Task: estimate the r2SCAN with HSE06 band edges result for the N_P defect in tetragonal CdP₂ (8b (0.02 0.02 0.63), allowed μ_i giving the lowest defect E_form).
Answer: defect formation enthalpy with the Fermi energy at midgap 1.80 eV

Q: What does r2SCAN+rVV10 with HSE06 band edges give for the I_Te defect in altaite (PbTe) (growth conditions most conducive to defect formation) (remark: further charges may be stable)?
A: The defect formation enthalpy with the Fermi energy at midgap is -0.06 eV.

Q: What does r2SCAN with HSE06 band edges give for the Hf_Zr defect in hafnium zirconium oxide (Hf₃ZrO₈) [No. 1] (growth conditions most conducive to defect formation) (remark: further charges may be stable; Its formation energy is below zero at every Fermi level, so either the crystal takes up this defect in bulk, or a competing phase that would limit it isn't listed)?
A: The defect formation enthalpy with the Fermi energy at midgap is -0.17 eV.

Task: estimate the r2SCAN with HSE06 band edges result for the Zr_Y defect in double perovskite YSr₂SbO₆ (growth conditions most conducive to defect formation) (remark: further charges may be stable).
Answer: defect formation enthalpy with the Fermi energy at midgap -0.24 eV

Task: estimate the r2SCAN with HSE06 band edges result for the Li_Mg defect in MgZn₂As₂O₈ [No. 14] (growth conditions most conducive to defect formation) (remark: further charges may be stable).
Answer: defect formation enthalpy with the Fermi energy at midgap 1.38 eV

Task: estimate the r2SCAN with HSE06 band edges result for Li on Zn's site in ZnSnF6 [R-3] (in the growth that favours it most) (remark: further charges may be stable).
Answer: defect formation enthalpy with the Fermi energy at midgap 0.11 eV